Calculated properties

Within LDA, NbW$_2$Se$_2$Te$_4$ (space group No. 156) is found to have a density of states within about 0.2 eV of the Fermi level of 0.486 states/eV per atom.
CoPt$_3$ (space group No. 129) was studied in PBEsol, where its density of states within about 0.2 eV of the Fermi level equals 1.374 states/eV per atom, its spin polarisation near the Fermi level equals -15.17 % and its largest spin moment on one atom equals 1.809 μB. Experiment gives CoPt3 (Cu3Au type, Pm-3m) an ordered moment of 1.64 μB (for Co, atomically ordered).